Simulation summary

- La2S3 (Pnma): HSE06 hybrid DFT ΔEf -2.4 eV per atom [measured: formation enthalpy = -1184.1 kJ/mol (rhomb, 298 K)]
- Cu2BeGeTe4 (I-4): r2SCAN+SOC (remark: The undoped crystal's own electrons and holes change the coefficient by 10 μV/K or more up to 10¹⁹ per cm³ at 300 K, up to 10²⁰ at 600 K and up to 10²⁰ at 900 K, and the second set's often at heavier doping and lower temperature too. Those values, of which some even have their sign reversed, hang on the gap, and on giving electrons and holes the same relaxation time. r2SCAN usually makes a gap too narrow. HSE06 gives these bands a gap of 0.52 eV) intrinsic Seebeck coefficient along the a axis at room temperature -41 μV K⁻¹, intrinsic Seebeck coefficient along the a axis at 600 K -34 μV K⁻¹, intrinsic Seebeck coefficient along the a axis at 900 K -20 μV K⁻¹, thermoelectric power of the undoped crystal parallel to the c axis at room temperature -32 μV K⁻¹, thermoelectric power of the undoped crystal parallel to the c axis at 600 K -15 μV K⁻¹, thermoelectric power of the undoped crystal parallel to the c axis at 900 K 9 μV K⁻¹
- YZrSb (I4/mmm): r2SCAN+rVV10 mean atomic volume 25 Å^3/atom
- Ti3SSe3Te2 (P3m1): HSE06+D3(BJ) mean atomic volume 21 Å^3/atom